DFT results

We ran DFT-PBE on ScGaN2 in P4/mmm and found that its conventional cell volume (4 atoms) is 43.09 Å³.
When La6MoO12 in R-3 is calculated with DFT-HSE06, the conventional cell volume (hexagonal axes, Z = 3) is 904.6 Å³ and the volume per atom is 15.87 Å³.
We ran HSEsol+SOC on TaVPt2Al2 in P-4m2 and found that its conventional cell volume is 102.3 Å³ and its number of atoms in the cell is 6.
We ran DFT-PBEsol on V5S4 in I4/m and found that its conventional cell volume is 244.3 Å³ and its number of atoms in the cell is 18.
We ran DFT-r2SCAN on Na2NiPdH6 in Fm-3m and found that its conventional cell volume is 334.4 Å³ and its number of atoms in the cell is 40.
When Co8AgPd in C2/m is calculated with DFT-r2SCAN, the conventional cell volume is 240.1 Å³ and the number of atoms in the cell is 20.
We ran DFT-r2SCAN on vacancy-ordered double perovskite Rb2SnCl6 in Fm-3m and found that its conventional cell volume is 1055 Å³ and its number of atoms in the cell is 36.
We ran DFT-r2SCAN on TaVC2 in R-3m and found that its conventional cell volume (hexagonal axes) is 121.6 Å³ and its number of atoms in the cell is 12.
When ScAg4 in I4/m is calculated with DFT-PBEsol, the conventional cell volume is 171.8 Å³ and the number of formula units Z is 2.
We ran DFT-r2SCAN on MgPdCuAg in F-43m and found that its conventional cell volume (Z = 4) is 240.5 Å³.
When rhombohedral LaAlO3 is calculated with DFT-HSE06, the conventional cell volume (hexagonal axes) is 324.4 Å³ and the number of formula units Z is 6.
When RbLiO8Br2 in R3m is calculated with PBE+D3(BJ), the conventional cell volume (hexagonal axes, 36 atoms) is 813.7 Å³.
When CSi3Ge4 in P3m1 is calculated with r2SCAN+SOC, the conventional cell volume is 151.8 Å³, the number of formula units Z is 1 and the volume per atom is 18.98 Å³.
We ran DFT-r2SCAN on CrO in P4_2/mmc and found that its conventional cell volume (4 atoms) is 46.12 Å³ and its volume per atom is 11.53 Å³.
We ran DFT-r2SCAN on Lu6In2O in Fm-3m and found that its conventional cell volume (36 atoms) is 833.4 Å³.
When CoGe in Pnma is calculated with DFT-r2SCAN, the conventional cell volume (Z = 4) is 104.4 Å³.
When CoTl3 in P42/mnm is calculated with DFT-PBEsol, the conventional cell volume is 356.0 Å³ and the number of atoms in the cell is 16.
We ran MACE-MPA-0+D3(BJ) (machine-learned potential) on AgHfVO5 in C2/c (remark: doubtful: it relaxed to a cell whose proportions differ from the given one's by over 8%) and found that its conventional cell volume (32 atoms) is 465.3 Å³ and its volume per atom is 14.54 Å³.
When PbGaAlTe4 in P4/nbm is calculated with DFT-r2SCAN, the conventional cell volume is 458.2 Å³, the number of formula units Z is 2 and the volume per atom is 32.73 Å³.
We ran DFT-r2SCAN on ZrTiAs2 in P6_3mc and found that its conventional cell volume (8 atoms) is 151.0 Å³ and its volume per atom is 18.87 Å³.
We ran DFT-r2SCAN on Zn3PtO5 in P63/mmc and found that its conventional cell volume (18 atoms) is 207.9 Å³.
When BiAsO4 in P21/c is calculated with DFT-r2SCAN, the conventional cell volume (Z = 4) is 323.8 Å³.
When PtAu7 in Fm-3m is calculated with DFT-r2SCAN, the conventional cell volume is 550.4 Å³ and the number of atoms in the cell is 32.
When Sr2Sb2O7 in Cmcm is calculated with MACE-MPA-0 (machine-learned potential), the conventional cell volume (44 atoms) is 645.1 Å³.
We ran DFT-HSE06 on HfNi4Au in F-43m and found that its conventional cell volume (Z = 4) is 308.3 Å³ and its volume per atom is 12.84 Å³.
When AgCuZnGeTe4 in I-4 is calculated with DFT-r2SCAN, the conventional cell volume is 461.8 Å³ and the number of atoms in the cell is 16.
When Cs2NbF6 in P-3m1 is calculated with DFT-r2SCAN, the conventional cell volume (Z = 1) is 173.4 Å³ and the volume per atom is 19.27 Å³.
When CeUBr2Cl4 in Pm is calculated with r2SCAN+U, the conventional cell volume is 223.0 Å³ and the number of formula units Z is 1.
We ran DFT-r2SCAN on BiCu6O8 in Fm-3m and found that its conventional cell volume (60 atoms) is 805.2 Å³ and its volume per atom is 13.42 Å³.
We ran DFT-HSE06 on RbKTl2Br4 in P2/m and found that its conventional cell volume is 314.1 Å³ and its number of formula units Z is 1.
When thortveitite-type Sc2Ge2O7 is calculated with DFT-r2SCAN, the conventional cell volume is 276.2 Å³ and the number of formula units Z is 2.
When Zr2Se3Te in Cc is calculated with rVV10, the conventional cell volume is 680.6 Å³, the number of formula units Z is 4 and the volume per atom is 28.36 Å³.